First-principles data

| crystal | symmetry | functional | result |
|---|---|---|---|
| Ni2HfGeO6 | R3 | r2SCAN+U | hole effective mass in the ab plane 7.3 m_0; mh* (∥ c) 3.4 m_0 |
| Co2CuY4 | Cm | r2SCAN meta-GGA | net magnetic moment μ 0.1 μB/atom |
| AsCo4La2P3 | Amm2 | GGA-PBEsol | lowest Γ-point phonon frequency excluding acoustic modes (imaginary reported as negative) 99.72 cm-1 |
| Fe2TaZr | P4/mmm | r2SCAN meta-GGA | resistivity–mean free path product along the worst axis 14.5 ×10⁻¹⁶ Ω m² |